Task: estimate the r²SCAN+rVV10 result for orthorhombic Ag3IBr2 (space group Imm2).
Answer: computed bandgap energy 1.51 eV

Task: estimate the r2SCAN result for monoclinic La4CO3 (space group P2/c).
Answer: interband contribution to ε2 at 3 eV 2.0 and interband contribution to ε2 at 5 eV 2.8

Q: What does r2SCAN give for tetragonal Ce2Ni5C3 (space group P4/mbm)?
A: The shear modulus is 54.6 GPa, the elastic modulus is 146 GPa, the Poisson's ratio is 0.34, the mass per unit volume is 7.57 g/cm3, the bulk modulus under hydrostatic loading is 146 GPa and the universal anisotropy factor AU is 0.97.

Q: What does r²SCAN+U give for trigonal NiIrAsO6 (space group P-31c)?
A: The volume is 10.2 A^3/atom.